Within PBEsol+DMFT, V5S4 (I4/m) is found to have an electronic heat capacity coefficient γ of 18.873 mJ/(mol K²).
Within PBEsol+DMFT, RhPd (I41/amd) is found to have an electronic heat capacity coefficient γ of 10.232 mJ/(mol K²).
CoSbTe (P21/c) was studied in PBEsol+DMFT, where its electronic heat capacity coefficient γ equals 2.538 mJ/(mol K²).
PdAlO2 (P63/mmc) (with the lattice vectors of PdGaO2) was studied in PBEsol+DMFT, where its electronic heat capacity coefficient γ equals 1.740 mJ/(mol K²).
The (010) face of TiW (Cmme) (slab thickness = 4.5 Å) was studied in PBEsol+DMFT, where its electronic heat capacity coefficient γ equals 11.544 mJ/(mol K²).
Within PBEsol+DMFT, RhSiS (P21/c) is found to have an electronic heat capacity coefficient γ of 1.077 mJ/(mol K²).
TiWAlC (P-3m1) was studied in PBEsol+DMFT, where its electronic heat capacity coefficient γ equals 3.272 mJ/(mol K²).
TiFe4Zn (F-43m) (+0.8% biaxial strain in the (110) plane) was studied in PBEsol+DMFT, where its electronic heat capacity coefficient γ equals 73.32 mJ/(mol K²).
Mn3Rh (Pm-3m) (+2.25% biaxial strain in the (001) plane, other dimensions held) was studied in PBEsol+DMFT, where its electronic heat capacity coefficient γ equals 50.64 mJ/(mol K²).
Co3Ni5 (P4/mmm) was studied in PBEsol+DMFT, where its electronic heat capacity coefficient γ equals 167.60 mJ/(mol K²).
ScRhPtSn (I-4m2) (+4.5% biaxial strain in the (110) plane) was studied in PBEsol+DMFT, where its electronic heat capacity coefficient γ equals 4.568 mJ/(mol K²).
ordered Hf0.5Ti0.5Se0.5Te1.5 (Pm) was studied in PBEsol+DMFT, where its electronic heat capacity coefficient γ equals 2.241 mJ/(mol K²).
Within PBEsol+DMFT, V5Te4 (I4/m) (at a pressure of 6 GPa) (remark: doubtful: the result may owe much to the strain of another method's geometry) is found to have an electronic heat capacity coefficient γ of 31.194 mJ/(mol K²).
Within PBEsol+DMFT, W2TiS2Se4 (P3m1) (-3.6% uniaxial strain along [11-20]) is found to have an electronic heat capacity coefficient γ of 2.718 mJ/(mol K²).
Ti5ZnGa2 (I4/mmm) was studied in PBEsol+DMFT, where its electronic heat capacity coefficient γ equals 25.160 mJ/(mol K²).
Nb2S5 (C2/m) was studied in PBEsol+DMFT, where its electronic heat capacity coefficient γ equals 0.798 mJ/(mol K²).
Mn7Ni (Pmmm) (+3% biaxial strain in the (001) plane) was studied in PBEsol+DMFT, where its electronic heat capacity coefficient γ equals 61.648 mJ/(mol K²).
Within PBEsol+DMFT, the (100) face of SrFeB (P4/nmm) (slab thickness = 5.5 Å) is found to have an electronic heat capacity coefficient γ of 25.977 mJ/(mol K²).
ErRuAuSn (I-4m2) was studied in PBEsol+DMFT, where its electronic heat capacity coefficient γ equals 8.368 mJ/(mol K²).
Within PBEsol+DMFT, NbVB8 (C2/m) is found to have an electronic heat capacity coefficient γ of 8.65 mJ/(mol K²).
Ti4O (Pm-3m) (with the lattice vectors of Zr4O) was studied in PBEsol+DMFT, where its electronic heat capacity coefficient γ equals 16.885 mJ/(mol K²).
Within PBEsol+DMFT, WV2MoSe8 (Cm) (-2.4% biaxial strain in the (100) plane) (remark: doubtful: differences from other cells or methods may come from unequal k-meshes, smearings or other settings) is found to have an electronic heat capacity coefficient γ of 13.07 mJ/(mol K²).
Within PBEsol+DMFT, PdNi2 (P-3m1) is found to have an electronic heat capacity coefficient γ of 72.36 mJ/(mol K²).
Within PBEsol+DMFT, CoMn (P3m1) (-2.4% biaxial strain in the (10-10) plane) is found to have an electronic heat capacity coefficient γ of 12.740 mJ/(mol K²).